Pd3BBi (space group Pm-3m) / r2SCAN / volume-normalised absorption cross-section of a small spherical particle in water over 400–700 nm: 9.3 μm²/μm³ / volume-normalised absorption cross-section of a small spherical particle in water over 700–1350 nm: 8.0 μm²/μm³
ScRh4Sn6 (space group No. 121) / r2SCAN / volume-normalised absorption cross-section of a small spherical particle in water over 400–700 nm: 11 μm²/μm³ / volume-normalised absorption cross-section of a small spherical particle in water over 700–1350 nm: 5.5 μm²/μm³
YZr2 (space group Cmcm) / r2SCAN / volume-normalised absorption cross-section of a small spherical particle in water over 400–700 nm: 14 μm²/μm³ / volume-normalised absorption cross-section of a small spherical particle in water over 700–1350 nm: 4.5 μm²/μm³
SrCuSn2 (space group No. 63) / r2SCAN / volume-normalised absorption cross-section of a small spherical particle in water over 400–700 nm: 17 μm²/μm³ / volume-normalised absorption cross-section of a small spherical particle in water over 700–1350 nm: 7.3 μm²/μm³
MgZrTi (space group No. 129) / r2SCAN / volume-normalised absorption cross-section of a small spherical particle in water over 400–700 nm: 13 μm²/μm³ / volume-normalised absorption cross-section of a small spherical particle in water over 700–1350 nm: 3.4 μm²/μm³
TmZn2 (space group No. 74) / r2SCAN / volume-normalised absorption cross-section of a small spherical particle in water over 400–700 nm: 25 μm²/μm³ / volume-normalised absorption cross-section of a small spherical particle in water over 700–1350 nm: 5.1 μm²/μm³
Au6ZnBi (space group P4/mmm) / r2SCAN / volume-normalised absorption cross-section of a small spherical particle in water over 400–700 nm: 19 μm²/μm³ / volume-normalised absorption cross-section of a small spherical particle in water over 700–1350 nm: 3.0 μm²/μm³
Sr2Cu4SnGe3 (space group P-4m2) / r2SCAN / volume-normalised absorption cross-section of a small spherical particle in water over 400–700 nm: 26 μm²/μm³ / volume-normalised absorption cross-section of a small spherical particle in water over 700–1350 nm: 5.8 μm²/μm³
Y2Ni4InSn3 (space group No. 115) / r2SCAN / volume-normalised absorption cross-section of a small spherical particle in water over 400–700 nm: 21 μm²/μm³ / volume-normalised absorption cross-section of a small spherical particle in water over 700–1350 nm: 8.1 μm²/μm³
RaMgGe (space group No. 129) / r2SCAN / volume-normalised absorption cross-section of a small spherical particle in water over 400–700 nm: 11 μm²/μm³ / volume-normalised absorption cross-section of a small spherical particle in water over 700–1350 nm: 1.8 μm²/μm³
Ti2RuAl (space group No. 123) / r2SCAN / volume-normalised absorption cross-section of a small spherical particle in water over 400–700 nm: 10 μm²/μm³ / volume-normalised absorption cross-section of a small spherical particle in water over 700–1350 nm: 3.7 μm²/μm³
SrPd2Sn (space group No. 62) / r2SCAN / volume-normalised absorption cross-section of a small spherical particle in water over 400–700 nm: 21 μm²/μm³ / volume-normalised absorption cross-section of a small spherical particle in water over 700–1350 nm: 7.8 μm²/μm³